First-principles data

## rhombohedral iron(II) orthosilicate [R3m]
r2SCAN results
density: 4.93 g/cm³
energy above competing phases: 77 meV/atom
cohesive energy: 5.66 eV/atom
lab value: Fe2SiO4 (fayalite, Pnma): density 4.34 g/cm³

## tetragonal MgPd$_2$Al$_2$ intermetallic [P4/mbm]
r2SCAN results
plasma frequency: 5.05 eV
rms Fermi velocity: 8.53 ×10⁵ m/s
resistivity times mean free path: 17.5 ×10⁻¹⁶ Ω m²
lowest plasma frequency: 4.97 eV
highest plasma frequency: 5.20 eV
resistivity times mean free path along best axis: 15.2 ×10⁻¹⁶ Ω m²

## trigonal InSiSe$_3$ [P$\bar{3}$1m]
HSE06 + SOC results
undoped Seebeck coefficient (900 K): -611 μV/K

## double perovskite La$_2$MgPtO$_6$(111) surface, top layer O, then 3 O, from the bulk band edges
r2SCAN results
surface ionization energy: 5.60 eV

## MnPt9Al2 [P4/mmm]
r2SCAN results
states at the Fermi level per eV per atom of its element (Mn 3d): 0.32
states at the Fermi level per eV per atom of its element (Pt 5d): 0.83
states at the Fermi level per eV per atom of its element (Al 3p): 0.10

## orthorhombic cesium copper fluoride (CsCuF$_5$) [Immm]
HISS results
remark: without LO-TO splitting
highest zone-center phonon: 708 cm-1

## tetragonal manganese indium aluminum sulfide (MnInAlS$_4$) [I$\bar{4}$]
r²SCAN and HSE06 results
strongest infrared line: 416 cm-1
strongest infrared line's intensity: 980 km/mol
total infrared intensity: 2477 km/mol
highest polar longitudinal frequency: 464 cm-1

## FeGa2GeO6 [C2/c]
r²SCAN+U results
shear modulus: 75.9 GPa
Young's modulus: 200 GPa
Poisson ratio: 0.32
density: 5.66 g/cm³
hydrostatic bulk modulus: 184 GPa
universal anisotropy index: 0.62

## CaNi4B4 [P42/n]
r2SCAN results
remark: metallic, and in good metals electrons carry most of the heat
bulk over shear modulus: 2.33
longitudinal sound speed: 7.22 km/s
transverse sound speed: 3.77 km/s
mean sound speed: 4.22 km/s
Debye temperature: 576 K
minimum lattice thermal conductivity: 1.7 W/(m K)

## rhombohedral lithium hexafluoroarsenate(V) [R$\bar{3}$], Si-on-As substitution (Si$_\text{As}$), under the most favorable growth conditions for the defect
r²SCAN with HSE06 band edges results
remark: further charges may be stable
formation energy with Fermi level in mid gap: 0.24 eV

## ZrGeSeS3 [Cmc21], at 600 K
r²SCAN+rVV10 results
lattice thermal conductivity: 4.6 W/(m K)
isotopically pure lattice thermal conductivity: 4.7 W/(m K)
lattice thermal conductivity in 100 nm grains: 3.4 W/(m K)
lattice thermal diffusivity: 2.6 mm²/s
isochoric heat capacity: 1.80 MJ/(m³ K)
heat capacity weighted anharmonic linewidth percent of frequency: 2.3

## Ra2ZnWO6 [Fm-3m]
HISS results
calculated band gap: 5.29 eV

## tetragonal Ti$_2$MoCo intermetallic [P4/mmm]
r2SCAN results
nearest neighbours (Ti–Co): 2.63 Å
nearest neighbours (Ti–Mo): 2.69 Å

## tetragonal CaLa$_3$In$_4$ intermetallic [P4/mmm]
r2SCAN results
magnetic moment: 0.06 μB/atom

## tetragonal Zr$_5$Fe$_4$Rh intermetallic [P4/mmm]
HSE03 results
density of states within about 0.2 eV of the Fermi level: 0.718 states/eV per atom
spin polarisation near the Fermi level: -22.17 %
largest spin moment on one atom: 2.643 μB

## tetragonal scandium silicide (Sc$_2$Si) [I4/mcm]
PBEsol results
lowest optical phonon at the zone centre (negative if imaginary): 41.16 cm⁻¹

## TiW [Cmmm], (011) surface
r2SCAN results
surface energy: 2.67 J/m2

## tetragonal ordered Cs$_{0.5}$K$_{0.5}$MgSb$_{0.25}$As$_{0.75}$ [I4mm], biaxially strained by +1.5% in the (001) plane
PBEsol+D3(BJ) results
calculated smallest direct gap: 1.316 eV

## Au2ZnSnSTe3 [Cm]
optB88-vdW results
density of states within about 0.2 eV of the Fermi level: 0.309 states/eV per atom

## rhombohedral cesium copper hafnium fluoride (Cs$_2$Cu$_3$HfF$_{12}$) [R$\bar{3}$m]
HSE06 results
sizes of the largest moments within atomic spheres (Cu): 0.82 μB

## triclinic cesium lead mercury bromide (CsPb$_2$HgBr$_8$) [P$\bar{1}$]
r²SCAN+rVV10 results
volume: 33.1 Å³/atom

## rhombohedral Sr$_6$Ca$_2$N$_4$Se [R3m], +1.6% equibiaxial strain in (0001), other strain components zero
r2SCAN results
calculated band gap: 0.52 eV

## C28H34N8O4Se2 [P-1]
r²SCAN+rVV10 shifted to the HSE06 gap results
refractive index at 589 nm (at 47° from a): 1.58
refractive index at 589 nm (at 43° from c): 2.02
refractive index at 589 nm (at 43° from a): 2.20

## trigonal Zr$_4$In$_2$CN [P$\bar{3}$m1]
r2SCAN results
field gradient Vzz (N): -0.46 ×10²¹ V/m²
field gradient's asymmetry (N): 0.00
quadrupole coupling size (N): 0.226 MHz
highest NQR line (N): 0.170 MHz